First-principles data

According to r2SCAN, Ni3 Pt6 Rh2 (P1̄, #2) has a unit cell volume of 154.0 Å³ and a number of atoms in the cell of 11.